Calculated properties

Crystal	Symmetry	Theory	Remark	Result
rhombohedral MgNi2IrO6	R3	r2SCAN+U shifted to the HSE06 gap	-	calculated onset above band gap 0.18 eV; onset of direct absorption at 10 per μm 1.09 eV; direct absorption at 589 nm 42 per μm; efficiency of an ideal solar cell 0.5 μm thick by direct absorption 24.3 %
orthorhombic FeCoB2	Pmn21	r2SCAN	-	elastic constant (C11) 478 GPa; elastic constant (C12) 219 GPa; elastic constant (C13) 146 GPa; elastic constant (C22) 360 GPa; elastic constant (C23) 178 GPa; elastic constant (C33) 453 GPa
amorphous Sb53Te22S18Se7	-	r2SCAN with HSE06's shift	a learned potential made the glass; this method failed a lab check: Tauc gap, between like materials	calculated Tauc gap 0.669 eV
tetragonal AgCd2AlSe4	I-42m	r2SCAN+rVV10	without LO-TO splitting	highest zone-center phonon frequency 353 cm⁻¹
fluorite-type PrH2(110) on a hexagonal AlN(11-20) substrate, lattice match 2	-	r2SCAN+rVV10	this method failed a lab check: work of separation	work of separation 1.51 J/m²
monoclinic Bi7Sb5	Cm	r2SCAN+rVV10	-	nearest neighbours (Bi–Sb) 2.99 Å; nearest neighbours (Bi–Bi) 3.06 Å
hexagonal Np2Sb	P63/mmc	r2SCAN	-	absorption of a small sphere in water (400 to 700 nm) 11 μm²/μm³; absorption of a small sphere in water (700 to 1350 nm) 4.2 μm²/μm³
CsKO2	C2/c	SevenNet-l3i5 (machine-learned potential)	-	shear modulus (Hill average) 8.46 GPa; Young's modulus (Hill average) 22.68 GPa; Poisson's ratio (Hill average) 0.341; longitudinal speed of sound in a polycrystal 3.132 km/s; transverse speed of sound in a polycrystal 1.539 km/s; elastic Debye temperature 179.1 K
trigonal ZnMnS2	P3m1	r2SCAN	-	mean phonon frequency (Zn) 144 cm-1; mean phonon frequency (Mn) 167 cm-1; mean phonon frequency (S) 259 cm-1
tetragonal MgTiN2	I41/amd	r2SCAN	-	formation energy -1.53 eV per atom
rhombohedral Li4SnSb2	R-3m	r2SCAN shifted to the HSE06 gap	-	refractive index at long wavelengths 4.50; electronic permittivity 20.2; refractive index at 589 nm 5.08; birefringence at long wavelengths 0.463; birefringence at 589 nm 0.306; onset of direct absorption at 1 per μm 1.15 eV
cubic Fr2RbAmCl6	Fm-3m	r2SCAN+rVV10	-	field gradient Vzz (Cl) 1.69 ×10²¹ V/m²; field gradient's asymmetry (Cl) 0.30; quadrupole coupling size (Cl) 3.34 MHz; highest NQR line (Cl) 1.70 MHz